First-principles data

Task: estimate the r2SCAN shifted to the HSE06 gap result for FeSr6N5 (P6_3/mcm).
Answer: long-wavelength refractive index 2.50, optical dielectric constant 6.26, refractive index n (λ = 589 nm) 2.44, long-wavelength birefringence 0.301, optical anisotropy Δn (589 nm) 0.101 and direct absorption edge (α = 1 μm⁻¹) 1.22 eV

Q: What does r2SCAN+rVV10 shifted to the HSE06 gap give for ULa2NaSe6 (R3)?
A: The long-wavelength refractive index is 2.48, the optical dielectric constant is 6.16, the refractive index n (λ = 589 nm) is 2.72, the long-wavelength birefringence is 0.019, the optical anisotropy Δn (589 nm) is 0.006 and the direct absorption edge (α = 1 μm⁻¹) is 2.64 eV.

Q: What does r2SCAN shifted to the HSE06 gap give for NpAgSr2S5 (Cmc2_1)?
A: The long-wavelength refractive index is 2.93, the optical dielectric constant is 8.58, the refractive index n (λ = 589 nm) is 2.45, the long-wavelength birefringence is 0.503, the optical anisotropy Δn (589 nm) is 0.454 and the direct absorption edge (α = 1 μm⁻¹) is 0.97 eV.

Q: What does r2SCAN+U+rVV10 shifted to the HSE06 gap give for TiGaI4 (C2/m)?
A: The long-wavelength refractive index is 2.68, the optical dielectric constant is 7.16, the long-wavelength birefringence is 0.703, the optical anisotropy Δn (589 nm) is 1.169 and the direct absorption edge (α = 1 μm⁻¹) is 1.11 eV.

Q: What does r2SCAN shifted to the HSE06 gap give for AlPdCsF6 (Pnma)?
A: The long-wavelength refractive index is 1.52, the optical dielectric constant is 2.32, the refractive index n (λ = 589 nm) is 1.54, the long-wavelength birefringence is 0.053, the optical anisotropy Δn (589 nm) is 0.069 and the constringence is 41.

Task: estimate the r2SCAN+rVV10 shifted to the HSE06 gap result for C18H26F12HgN2P2S2 (P-1).
Answer: long-wavelength refractive index 1.70, optical dielectric constant 2.91, refractive index n (λ = 589 nm) 1.75, long-wavelength birefringence 0.240, optical anisotropy Δn (589 nm) 0.284 and constringence 22

Q: What does r2SCAN shifted to the HSE06 gap give for PuCdO4 (Cmmm)?
A: The long-wavelength refractive index is 2.45, the optical dielectric constant is 6.00, the refractive index n (λ = 589 nm) is 3.01, the long-wavelength birefringence is 0.877, the optical anisotropy Δn (589 nm) is 2.006 and the direct absorption edge (α = 1 μm⁻¹) is 2.41 eV.

Task: estimate the r2SCAN+rVV10 shifted to the HSE06 gap result for USc2Cs2Se6 (C2/m).
Answer: long-wavelength refractive index 2.23, optical dielectric constant 4.96, refractive index n (λ = 589 nm) 2.35, long-wavelength birefringence 0.171, optical anisotropy Δn (589 nm) 0.238 and direct absorption edge (α = 1 μm⁻¹) 2.61 eV

Task: estimate the r2SCAN shifted to the HSE06 gap result for Am3Ba4NaO12 (Im-3m).
Answer: long-wavelength refractive index 2.07, optical dielectric constant 4.28, refractive index n (λ = 589 nm) 2.13, constringence 23, direct absorption edge (α = 1 μm⁻¹) 3.28 eV and calculated energy difference ΔE (absorption onset minus band gap) 0.06 eV

Task: estimate the r2SCAN+rVV10 shifted to the HSE06 gap result for GaSCl (Pmn21).
Answer: long-wavelength refractive index 2.06, optical dielectric constant 4.24, refractive index n (λ = 589 nm) 2.12, long-wavelength birefringence 0.045, optical anisotropy Δn (589 nm) 0.057 and constringence 25

Q: What does r2SCAN+U shifted to the HSE06 gap give for VB2F8 (C2/c)?
A: The long-wavelength refractive index is 1.33, the optical dielectric constant is 1.76, the refractive index n (λ = 589 nm) is 1.33, the long-wavelength birefringence is 0.001, the optical anisotropy Δn (589 nm) is 0.001 and the constringence is 120.

Task: estimate the r2SCAN+rVV10 shifted to the HSE06 gap result for C14H12O5 (P-1).
Answer: long-wavelength refractive index 1.79, optical dielectric constant 3.22, refractive index n (λ = 589 nm) 1.86, long-wavelength birefringence 0.423, optical anisotropy Δn (589 nm) 0.521 and constringence 14

Q: What does r2SCAN shifted to the HSE06 gap give for YGd3O6 (Cmc2_1)?
A: The long-wavelength refractive index is 2.00, the optical dielectric constant is 3.98, the refractive index n (λ = 589 nm) is 2.03, the long-wavelength birefringence is 0.039, the optical anisotropy Δn (589 nm) is 0.041 and the constringence is 41.

Task: estimate the r2SCAN shifted to the HSE06 gap result for KLi2ScCl6 (R3).
Answer: long-wavelength refractive index 1.70, optical dielectric constant 2.88, refractive index n (λ = 589 nm) 1.72, long-wavelength birefringence 0.001, optical anisotropy Δn (589 nm) 0.001 and constringence 37

Q: What does r2SCAN+rVV10 shifted to the HSE06 gap give for AgCaTeBr (R-3m)?
A: The long-wavelength refractive index is 2.37, the optical dielectric constant is 5.64, the refractive index n (λ = 589 nm) is 2.56, the long-wavelength birefringence is 0.032, the optical anisotropy Δn (589 nm) is 0.032 and the direct absorption edge (α = 1 μm⁻¹) is 2.67 eV.

Q: What does r2SCAN shifted to the HSE06 gap give for CoLuH3 (Cmcm)?
A: The long-wavelength refractive index is 3.73, the optical dielectric constant is 13.9, the refractive index n (λ = 589 nm) is 5.06, the long-wavelength birefringence is 0.609, the optical anisotropy Δn (589 nm) is 2.168 and the direct absorption edge (α = 1 μm⁻¹) is 1.02 eV.

Task: estimate the r2SCAN shifted to the HSE06 gap result for ordered Ga0.25Al0.75N (P-43m).
Answer: long-wavelength refractive index 2.07, optical dielectric constant 4.30, refractive index n (λ = 589 nm) 2.12, constringence 36, direct absorption edge (α = 1 μm⁻¹) 4.67 eV and calculated energy difference ΔE (absorption onset minus band gap) 0.04 eV

Task: estimate the r2SCAN+rVV10 shifted to the HSE06 gap result for C5H12ClNO2 (P2_1).
Answer: long-wavelength refractive index 1.58, optical dielectric constant 2.51, refractive index n (λ = 589 nm) 1.60, long-wavelength birefringence 0.084, optical anisotropy Δn (589 nm) 0.088 and constringence 63

Q: What does r2SCAN shifted to the HSE06 gap give for Na3Ag3ZnCl8 (R-3m)?
A: The long-wavelength refractive index is 1.77, the optical dielectric constant is 3.13, the refractive index n (λ = 589 nm) is 1.80, the long-wavelength birefringence is 0.023, the optical anisotropy Δn (589 nm) is 0.025 and the constringence is 40.

Q: What does r2SCAN+rVV10 shifted to the HSE06 gap give for Cd3Rb4Br10 (I4/mmm)?
A: The long-wavelength refractive index is 1.84, the optical dielectric constant is 3.38, the refractive index n (λ = 589 nm) is 1.90, the long-wavelength birefringence is 0.003, the optical anisotropy Δn (589 nm) is 0.003 and the direct absorption edge (α = 1 μm⁻¹) is 2.95 eV.

Task: estimate the r2SCAN shifted to the HSE06 gap result for Cu7YO12 (Im-3).
Answer: long-wavelength refractive index 3.70, optical dielectric constant 13.7, refractive index n (λ = 589 nm) 7.18, direct absorption edge (α = 1 μm⁻¹) 2.06 eV, calculated energy difference ΔE (absorption onset minus band gap) 0.18 eV and direct absorption edge (α = 10 μm⁻¹) 2.10 eV

Q: What does r2SCAN+rVV10 shifted to the HSE06 gap give for C16H24N6O8 (P-1)?
A: The long-wavelength refractive index is 1.68, the optical dielectric constant is 2.82, the refractive index n (λ = 589 nm) is 1.71, the long-wavelength birefringence is 0.294, the optical anisotropy Δn (589 nm) is 0.322 and the constringence is 36.

Q: What does r2SCAN+U shifted to the HSE06 gap give for HfCr2Sr3O9 (C2)?
A: The long-wavelength refractive index is 2.29, the optical dielectric constant is 5.26, the refractive index n (λ = 589 nm) is 2.51, the long-wavelength birefringence is 0.262, the optical anisotropy Δn (589 nm) is 0.524 and the direct absorption edge (α = 1 μm⁻¹) is 2.66 eV.

Q: What does r2SCAN shifted to the HSE06 gap give for BiCeLi2S4 (P2/m)?
A: The long-wavelength refractive index is 2.41, the optical dielectric constant is 5.83, the refractive index n (λ = 589 nm) is 2.52, the long-wavelength birefringence is 0.111, the optical anisotropy Δn (589 nm) is 0.134 and the direct absorption edge (α = 1 μm⁻¹) is 2.87 eV.